* Fe2Nb4O13 in P-1: r2SCAN+U+rVV10 conventional cell volume 427.5 Å³, number of atoms in the cell 38
* orthorhombic titanium gallium silicide (TiGa3Si2) in Pmm2: r2SCAN conventional cell volume 1328 Å³, number of formula units Z 13
* ErYbMg2 in P4/mmm: r2SCAN conventional cell volume 109.5 Å³, number of formula units Z 1
* tetragonal ThNBr in P4/nmm: HSE06+D3 conventional cell volume 120.9 Å³, number of atoms in the cell 6
* lukkulaisvaaraite (Ag2Pd14Te9): r2SCAN conventional cell volume 976.5 Å³, number of formula units Z 2
* 2H-MoSSe: LDA conventional cell volume (6 atoms) 109.3 Å³
* tetragonal ordered BeTe0.6Se0.4 in I-4m2: r2SCAN+rVV10 conventional cell volume 403.8 Å³, number of atoms in the cell 20
* ReO3-type WO3: MACE-MPA-0 (machine-learned potential) conventional cell volume 57.57 Å³, number of formula units Z 1